DFT results

| formula | space group | system | method | remark | result |
|---|---|---|---|---|---|
| rock salt PbSe | Fm-3m, No. 225 | Pb-on-Se antisite defect | r²SCAN+rVV10 with HSE06 band edges | - | ZPL (e⁻ capture at q = +1) 0.39 eV; Franck–Condon relaxation energy on electron trapping by the +1 charge state 0.25 eV; avg. phonon energy (e⁻ capture at q = +1) 13 meV; lower limit on the Huang–Rhys factor for electron capture by a center of charge +1 18.8; classical barrier for electron capture by multiphonon emission at a center of charge +1 0.02 eV |
| Ag2SnTeSe2 | Cmc21, No. 36 | Sb at the Sn position | r²SCAN+rVV10 with HSE06 band edges | - | ZPL (e⁻ capture at q = +1) 0.42 eV; Franck–Condon relaxation energy on electron trapping by the +1 charge state 0.18 eV; avg. phonon energy (e⁻ capture at q = +1) 17 meV; lower limit on the Huang–Rhys factor for electron capture by a center of charge +1 10.4; classical barrier for electron capture by multiphonon emission at a center of charge +1 0.08 eV; PL band maximum ħω_max for radiative capture of a CBM electron in charge state +1 0.24 eV |
| cubic HfV2O7 | Pa-3, No. 205 | vanadium-on-Hf antisite defect | r²SCAN with HSE06 band edges | - | 0–0 transition energy for hole capture starting from charge state 0 2.42 eV; relaxation energy for hole capture in charge state 0 0.56 eV; average phonon energy for hole capture in charge state 0 116 meV; lower bound on the HR factor for hole capture at charge 0 4.8; photoluminescence peak energy for radiative recombination of a valence-band hole with the defect in charge state 0 1.85 eV |
| SrSn(PO4)2 | C2/c, No. 15 | O-site vacancy, 8f site at (0.05, 0.28, 0.1) | r²SCAN with HSE06 band edges | further charges may be stable | 0–0 transition energy for hole capture starting from charge state +1 3.33 eV |
| Ba(NO3)Cl | Pnma, No. 62 | Cl-on-O antisite defect, crystallographic site 8d, x/a = 0.07, y/b = 0.55, z/c = 0.35 | r²SCAN with HSE06 band edges | further charges may be stable | 0–0 transition energy for hole capture starting from charge state -1 2.60 eV; average phonon energy for hole capture in charge state -1 56 meV; ΔEb (classical, nonradiative hole capture, q = -1) 0.20 eV |
| AgAlSiSe4 | I-4, No. 82 | Ti at the Al position | r²SCAN+rVV10 with HSE06 band edges | - | ZPL (e⁻ capture at q = +1) 1.91 eV; Franck–Condon relaxation energy on electron trapping by the +1 charge state 0.15 eV; avg. phonon energy (e⁻ capture at q = +1) 38 meV; lower limit on the Huang–Rhys factor for electron capture by a center of charge +1 4.1; classical barrier for electron capture by multiphonon emission at a center of charge +1 4.99 eV; PL band maximum ħω_max for radiative capture of a CBM electron in charge state +1 1.76 eV |
| RbMoO3(IO3) | Pna21, No. 33 | Rb self-interstitial | r²SCAN with HSE06 band edges | further charges may be stable | 0–0 transition energy for hole capture starting from charge state 0 2.88 eV; relaxation energy for hole capture in charge state 0 0.77 eV; average phonon energy for hole capture in charge state 0 78 meV; ΔEb (classical, nonradiative hole capture, q = 0) 1.43 eV; photoluminescence peak energy for radiative recombination of a valence-band hole with the defect in charge state 0 2.10 eV; FWHM at room temperature of the luminescence from hole capture by a centre of charge 0 0.61 eV |
| Sr2Ca(BO3)2 | R-3m, No. 166 | N at the O position | r²SCAN with HSE06 band edges | The perfect crystal gains by a distortion that a defect or a carrier set off in another calculation, so it is probably unstable at 0 K, and these numbers are for the undistorted form | ZPL (e⁻ capture at q = 0) 2.77 eV; Franck–Condon relaxation energy on electron trapping by the 0 charge state 1.17 eV; avg. phonon energy (e⁻ capture at q = 0) 76 meV; lower limit on the Huang–Rhys factor for electron capture by a center of charge 0 15.3; classical barrier for electron capture by multiphonon emission at a center of charge 0 0.55 eV; PL band maximum ħω_max for radiative capture of a CBM electron in charge state 0 1.60 eV |
| Sr2InTaO6 | P21/c | Ti on Ta's site | r²SCAN with HSE06 band edges | further charges may be stable | ZPL (e⁻ capture at q = 0) 4.66 eV; Franck–Condon relaxation energy on electron trapping by the 0 charge state 1.03 eV; avg. phonon energy (e⁻ capture at q = 0) 54 meV; lower limit on the Huang–Rhys factor for electron capture by a center of charge 0 19.2; classical barrier for electron capture by multiphonon emission at a center of charge 0 3.18 eV; PL band maximum ħω_max for radiative capture of a CBM electron in charge state 0 3.63 eV |
| K4B10O15(OH)4 | C2/c | K vacancy, site 8f at 0.22 0.39 0.35 | r²SCAN with HSE06 band edges | further charges may be stable | ZPL (e⁻ capture at q = 0) 4.69 eV; Franck–Condon relaxation energy on electron trapping by the 0 charge state 2.40 eV; avg. phonon energy (e⁻ capture at q = 0) 123 meV; lower limit on the Huang–Rhys factor for electron capture by a center of charge 0 19.5; classical barrier for electron capture by multiphonon emission at a center of charge 0 0.55 eV; PL band maximum ħω_max for radiative capture of a CBM electron in charge state 0 2.29 eV |
| ScVO2(SeO3)2 | P21/c | Cl on O's site, site 4e at 0.42 0.06 0.13 | r²SCAN with HSE06 band edges | - | ZPL (e⁻ capture at q = +1) 2.12 eV; Franck–Condon relaxation energy on electron trapping by the +1 charge state 0.81 eV; avg. phonon energy (e⁻ capture at q = +1) 72 meV; lower limit on the Huang–Rhys factor for electron capture by a center of charge +1 11.3; classical barrier for electron capture by multiphonon emission at a center of charge +1 0.53 eV; PL band maximum ħω_max for radiative capture of a CBM electron in charge state +1 1.31 eV |
| In2O(PO4) | P-1 | C on O's site, site 2i at 0.21 0.18 0.71 | r²SCAN with HSE06 band edges | - | 0–0 transition energy for hole capture starting from charge state -2 2.34 eV; relaxation energy for hole capture in charge state -2 1.16 eV; average phonon energy for hole capture in charge state -2 42 meV; lower bound on the HR factor for hole capture at charge -2 27.5; ΔEb (classical, nonradiative hole capture, q = -2) 0.30 eV; photoluminescence peak energy for radiative recombination of a valence-band hole with the defect in charge state -2 1.18 eV |
| Ag4HgGe2S7 | Cc, No. 9 | Ge-on-Hg antisite defect | r²SCAN with HSE06 band edges | further charges may be stable | ZPL (e⁻ capture at q = +2) 0.87 eV; Franck–Condon relaxation energy on electron trapping by the +2 charge state 0.60 eV; avg. phonon energy (e⁻ capture at q = +2) 24 meV; lower limit on the Huang–Rhys factor for electron capture by a center of charge +2 24.6; classical barrier for electron capture by multiphonon emission at a center of charge +2 0.03 eV |
| Li4WO5 | P-1 | Ta on W's site | r²SCAN with HSE06 band edges | - | ZPL (e⁻ capture at q = 0) 3.58 eV; Franck–Condon relaxation energy on electron trapping by the 0 charge state 1.45 eV; avg. phonon energy (e⁻ capture at q = 0) 60 meV; lower limit on the Huang–Rhys factor for electron capture by a center of charge 0 24.4; classical barrier for electron capture by multiphonon emission at a center of charge 0 0.78 eV; PL band maximum ħω_max for radiative capture of a CBM electron in charge state 0 2.12 eV |
| La2SiO4Se | Pbcm | Mg on La's site, site 4d at 0.38 0.54 0.25 | r²SCAN with HSE06 band edges | further charges may be stable | ZPL (e⁻ capture at q = 0) 2.95 eV; Franck–Condon relaxation energy on electron trapping by the 0 charge state 0.93 eV; avg. phonon energy (e⁻ capture at q = 0) 26 meV; lower limit on the Huang–Rhys factor for electron capture by a center of charge 0 35.1; classical barrier for electron capture by multiphonon emission at a center of charge 0 1.10 eV; PL band maximum ħω_max for radiative capture of a CBM electron in charge state 0 2.02 eV |
| Rb2Hg3S4 | Ibam | Hg on S's site | r²SCAN+rVV10 with HSE06 band edges | further charges may be stable | 0–0 transition energy for hole capture starting from charge state 0 1.45 eV; relaxation energy for hole capture in charge state 0 0.79 eV; average phonon energy for hole capture in charge state 0 13 meV; ΔEb (classical, nonradiative hole capture, q = 0) 0.14 eV; photoluminescence peak energy for radiative recombination of a valence-band hole with the defect in charge state 0 0.66 eV; FWHM at room temperature of the luminescence from hole capture by a centre of charge 0 0.48 eV |
| Sr2TbAlSe5 | Cmc21, No. 36 | Co at the Al position | r²SCAN+rVV10 with HSE06 band edges | - | ZPL (e⁻ capture at q = 0) 1.71 eV; Franck–Condon relaxation energy on electron trapping by the 0 charge state 0.36 eV; avg. phonon energy (e⁻ capture at q = 0) 23 meV; lower limit on the Huang–Rhys factor for electron capture by a center of charge 0 15.9; classical barrier for electron capture by multiphonon emission at a center of charge 0 1.24 eV; PL band maximum ħω_max for radiative capture of a CBM electron in charge state 0 1.34 eV |
| ferroelectric orthorhombic ZrO2 | - | C at the O position, Wyckoff position 4a (0.13, 0.43, 0.36) | r²SCAN with HSE06 band edges | further charges may be stable | ZPL (e⁻ capture at q = +3) 2.84 eV; Franck–Condon relaxation energy on electron trapping by the +3 charge state 1.11 eV; avg. phonon energy (e⁻ capture at q = +3) 68 meV; lower limit on the Huang–Rhys factor for electron capture by a center of charge +3 16.3; classical barrier for electron capture by multiphonon emission at a center of charge +3 0.67 eV; PL band maximum ħω_max for radiative capture of a CBM electron in charge state +3 1.73 eV |
| β-TaON | P21/c | W on Ta's site | DFT-HSE06 | - | 0–0 transition energy for hole capture starting from charge state 0 2.38 eV; relaxation energy for hole capture in charge state 0 0.49 eV; average phonon energy for hole capture in charge state 0 83 meV; lower bound on the HR factor for hole capture at charge 0 5.8; ΔEb (classical, nonradiative hole capture, q = 0) 1.85 eV; photoluminescence peak energy for radiative recombination of a valence-band hole with the defect in charge state 0 1.89 eV |
| Cu2ScInO4 | P-3m1, No. 164 | interstitial H atom | r²SCAN with HSE06 band edges | - | 0–0 transition energy for hole capture starting from charge state 0 1.13 eV; relaxation energy for hole capture in charge state 0 0.31 eV; photoluminescence peak energy for radiative recombination of a valence-band hole with the defect in charge state 0 0.83 eV; FWHM at room temperature of the luminescence from hole capture by a centre of charge 0 0.37 eV |
| MgGe2O5 | P-1, No. 2 | Li at the Mg position | r²SCAN with HSE06 band edges | further charges may be stable | ZPL (e⁻ capture at q = 0) 3.24 eV; Franck–Condon relaxation energy on electron trapping by the 0 charge state 1.20 eV; avg. phonon energy (e⁻ capture at q = 0) 63 meV; lower limit on the Huang–Rhys factor for electron capture by a center of charge 0 19.0; classical barrier for electron capture by multiphonon emission at a center of charge 0 0.87 eV; PL band maximum ħω_max for radiative capture of a CBM electron in charge state 0 2.04 eV |
| BaSb2O6 | P-31m | Co on Sb's site | r²SCAN with HSE06 band edges | further charges may be stable | ZPL (e⁻ capture at q = 0) 2.46 eV; Franck–Condon relaxation energy on electron trapping by the 0 charge state 0.79 eV; avg. phonon energy (e⁻ capture at q = 0) 64 meV; lower limit on the Huang–Rhys factor for electron capture by a center of charge 0 12.2; PL band maximum ħω_max for radiative capture of a CBM electron in charge state 0 1.67 eV |
| Pt2SnS6 | C2/m, No. 12 | Sn-on-S antisite defect, atomic position 4i: 0.32, 0, 0.42 | r²SCAN+rVV10 with HSE06 band edges | further charges may be stable | 0–0 transition energy for hole capture starting from charge state -1 1.15 eV; relaxation energy for hole capture in charge state -1 0.09 eV; photoluminescence peak energy for radiative recombination of a valence-band hole with the defect in charge state -1 1.05 eV; FWHM at room temperature of the luminescence from hole capture by a centre of charge -1 0.16 eV |
| hexagonal tungsten bronze-type AlF3 | - | O at the F position, 4c position, (x, y, z) = (0, 0.03, 0.25) | r²SCAN with HSE06 band edges | - | ZPL (e⁻ capture at q = 0) 5.15 eV; Franck–Condon relaxation energy on electron trapping by the 0 charge state 1.91 eV; avg. phonon energy (e⁻ capture at q = 0) 73 meV; lower limit on the Huang–Rhys factor for electron capture by a center of charge 0 26.3; PL band maximum ħω_max for radiative capture of a CBM electron in charge state 0 3.24 eV |